orthorhombic KY<sub>2</sub>CuS<sub>4</sub> (Cmcm, No. 63) by DFT (r2SCAN) → unit cell volume 727.7 Å³, number of formula units Z 4
orthorhombic CsRbMgCdSb<sub>2</sub> (Pmm2, No. 25) by hybrid DFT (HSE06) → unit cell volume 215.1 Å³, number of atoms in the cell 6
monoclinic LaScSi<sub>2</sub>O<sub>7</sub> (C2, No. 5) by DFT (PBEsol) → unit cell volume (Z = 2) 280.4 Å³
orthorhombic PbSnTe<sub>2</sub> (Amm2, No. 38) by rev-vdW-DF2 → unit cell volume 262.9 Å³, number of formula units Z 2, volume per atom 32.86 Å³
GdMg3Ag4 (Im-3m) by DFT (r2SCAN) → unit cell volume (Z = 2) 323.8 Å³
monoclinic Hf<sub>4</sub>N<sub>4</sub>SO (Cm, No. 8) by DFT (PBE) → unit cell volume (Z = 2) 413.4 Å³
SrIrAl2 (R-3m) by DFT (r2SCAN) → unit cell volume (hexagonal axes) 271.0 Å³, number of formula units Z 3
matlockite-type BaFBr by PET-OMat-S+D3(BJ) (machine-learned potential) → unit cell volume (Z = 2) 153.6 Å³, volume per atom 25.60 Å³
rhombohedral Mg<sub>2</sub>AlBiO<sub>6</sub> (R3, No. 146) by DFT (r2SCAN) → unit cell volume (hexagonal axes, Z = 3) 317.7 Å³
triclinic SiGeN<sub>2</sub>O (P1, No. 1) by DFT (r2SCAN) → unit cell volume 122.1 Å³, number of formula units Z 2
cubic Ru<sub>2</sub>FeSi (Fm-3m, No. 225) by DFT (r2SCAN) → unit cell volume 202.6 Å³, number of atoms in the cell 16
orthorhombic LaEuCo<sub>2</sub>O<sub>6</sub> (Pmn2<sub>1</sub>, No. 31) by DFT (r2SCAN) → unit cell volume (Z = 2) 217.2 Å³, volume per atom 10.86 Å³
SrPdCuZn (R3m) by hybrid DFT (HSE06) → unit cell volume (hexagonal axes, Z = 3) 264.6 Å³
CoMnS3 (P21/m) by DFT (r2SCAN) (remark: doubtful) → unit cell volume (10 atoms) 163.4 Å³
Ca3In (Fm-3m) by CHGNet 0.3.0 (machine-learned potential) → unit cell volume (16 atoms) 517.6 Å³
orthorhombic Mg<sub>5</sub>Ir<sub>3</sub> (Cmmm, No. 65) by DFT (r2SCAN) → unit cell volume (Z = 2) 249.9 Å³